Simulation summary

Within HSE06 with spin–orbit coupling, the junction between InGaAs (In content 93.75%) and InAlAs (In content 81.25%) on In$_{0.75}$Al$_{0.25}$As(001) is found to have a conduction band lineup (In$_{0.8125}$Al$_{0.1875}$As measured from In$_{0.9375}$Ga$_{0.0625}$As) of 0.252 eV, a valence band lineup (In$_{0.9375}$Ga$_{0.0625}$As measured from In$_{0.8125}$Al$_{0.1875}$As) of 0.139 eV, a calculated bandgap of In$_{0.9375}$Ga$_{0.0625}$As of 0.333 eV and a calculated bandgap of In$_{0.8125}$Al$_{0.1875}$As of 0.723 eV.
Within HSE06 with spin–orbit coupling, the junction between Mg$_{0.125}$Cd$_{0.1875}$Zn$_{0.6875}$O and ZnO on ZnO(0001) is found to have a conduction band lineup (ZnO measured from Mg$_{0.125}$Cd$_{0.1875}$Zn$_{0.6875}$O) of 0.278 eV, a calculated bandgap of Mg$_{0.125}$Cd$_{0.1875}$Zn$_{0.6875}$O of 2.260 eV and a calculated bandgap of ZnO of 2.472 eV.